Calculated properties

We ran DFT (r2SCAN) on BiPd9Zr2 [P4/mmm] (remark: metallic, and in good metals electrons carry most of the heat) and found that its bulk over shear modulus is 2.59, its longitudinal sound speed is 4.68 km/s, its transverse sound speed is 2.37 km/s, its mean sound speed is 2.65 km/s, its Debye temperature is 311 K and its minimum lattice thermal conductivity is 0.81 W/(m K).
When CdCuPr [P-62m] is calculated with DFT (r2SCAN) (remark: metallic, and in good metals electrons carry most of the heat), the bulk over shear modulus is 3.09, the longitudinal sound speed is 3.54 km/s, the transverse sound speed is 1.68 km/s, the mean sound speed is 1.89 km/s, the Debye temperature is 199 K and the minimum lattice thermal conductivity is 0.48 W/(m K).